We ran DFT-r2SCAN on MgAgAu (No. 194) and found that its conventional cell volume is 105.7 Å³, its number of atoms in the cell is 6 and its volume per atom is 17.61 Å³.

We ran BEEF-vdW on gahnite (ZnAl₂O₄) and found that its volume of the conventional unit cell is 548.8 Å³ and its number of atoms in the cell is 56.

We ran PET-OMAD-S (machine-learned potential) on GeSc₂Te₄ (No. 66) and found that its volume of the conventional unit cell is 785.2 Å³ and its number of atoms in the cell is 28.

We ran DFT-r2SCAN on Li₇AsO₂ (No. 227) and found that its unit cell volume (Z = 8) is 867.2 Å³.

We ran DFT-PBEsol on HfPtGe (No. 189) and found that its unit cell volume is 149.2 Å³ and its number of atoms in the cell is 9.

When Ti₅Ir₄Pt (No. 123) is calculated with DFT-r2SCAN, the cell volume is 150.1 Å³, the number of atoms in the cell is 10 and the volume per atom is 15.01 Å³.

We ran DFT-PBEsol on SrAgAs (P-6m2) and found that its volume of the conventional unit cell (Z = 1) is 73.53 Å³.

When Hf₂ZrAgN (No. 123) is calculated with HISS, the unit cell volume (5 atoms) is 86.29 Å³.

We ran BLYP+D3 on Mg₃ZnO₄ (No. 65) and found that its volume of the unit cell is 153.9 Å³ and its number of atoms in the cell is 16.

When LaLuW3O12 (Cc) is calculated with DFT-r2SCAN, the cell volume is 961.1 Å³ and the number of formula units Z is 4.

When NbZr₃N₄ (No. 47) is calculated with DFT-r2SCAN, the unit cell volume is 93.73 Å³, the number of formula units Z is 1 and the volume per atom is 11.72 Å³.

We ran SevenNet-0 (machine-learned potential) on Te (Pm-3m) and found that its unit cell volume is 32.74 Å³, its number of atoms in the cell is 1 and its volume per atom is 32.74 Å³.

When In₃BN₂P₂ (No. 115) is calculated with DFT-HSE06, the volume of the unit cell is 133.1 Å³ and the number of formula units Z is 1.

We ran DFT-PBEsol on Zr₂VMnGe₂ (No. 115) (remark: doubtful) and found that its conventional cell volume (6 atoms) is 96.80 Å³ and its volume per atom is 16.13 Å³.

When Sn₂GeSi (No. 5) is calculated with DFT-PBEsol, the volume of the unit cell is 438.8 Å³, the number of formula units Z is 4 and the volume per atom is 27.42 Å³.

We ran r2SCAN+U on Mn₃Fe₉O₁₆ (No. 6) and found that its unit cell volume is 309.1 Å³, its number of formula units Z is 1 and its volume per atom is 11.04 Å³.

When HfPd₅ (No. 65) is calculated with DFT-HSE06, the unit cell volume is 187.2 Å³ and the number of atoms in the cell is 12.

When K6Au2Se3S (R3) is calculated with DFT-PBEsol, the cell volume (hexagonal axes) is 1198 Å³ and the number of formula units Z is 3.

When TiReSi (No. 189) is calculated with SevenNet-l3i5 (machine-learned potential), the unit-cell volume (Z = 3) is 130.4 Å³.

When Cr₄Rh₄Ir₅ (No. 87) is calculated with DFT-r2SCAN, the unit-cell volume (26 atoms) is 356.2 Å³.

We ran DFT-PBEsol on InAlO3 (I4/mcm) and found that its unit cell volume is 198.4 Å³ and its number of formula units Z is 4.

We ran EAM (force field) on Fe₂PtNi (No. 123) and found that its volume of the unit cell (Z = 1) is 46.99 Å³.

We ran r2SCAN+U on LuCu₃CrTc₃O₁₂ (No. 148) and found that its cell volume V (hexagonal axes, Z = 3) is 621.6 Å³ and its volume per atom is 10.36 Å³.

When C-type AlP₃O₉ (No. 9) is calculated with DFT-r2SCAN, the unit cell volume (156 atoms) is 1791 Å³.

When K₂CrVF₁₀ (No. 26) is calculated with PBE+U, the volume of the conventional unit cell (28 atoms) is 440.4 Å³.

When SiC₂N₄ (No. 224) is calculated with SCAN+rVV10, the cell volume is 290.9 Å³, the number of formula units Z is 2 and the volume per atom is 20.78 Å³.

When SrP2 (P21/c) is calculated with DFT-PBEsol, the unit-cell volume is 420.6 Å³ and the number of atoms in the cell is 18.

We ran DFT-r2SCAN on GeMo₂N₄ (No. 41) and found that its conventional cell volume is 1268 Å³ and its number of formula units Z is 16.

We ran DFT-r2SCAN on LiLuMg₆ (No. 215) and found that its cell volume V is 746.2 Å³, its number of atoms in the cell is 32 and its volume per atom is 23.32 Å³.

We ran PET-OMAD-S (machine-learned potential) on SeO₂ (No. 96) and found that its unit cell volume (12 atoms) is 170.4 Å³ and its volume per atom is 14.20 Å³.

When TmFeNi3B4 (Pmm2) is calculated with DFT-PBE, the cell volume V is 176.4 Å³ and the number of formula units Z is 2.

We ran TM on HfNiSi₂ (No. 31) and found that its unit-cell volume is 109.8 Å³, its number of atoms in the cell is 8 and its volume per atom is 13.72 Å³.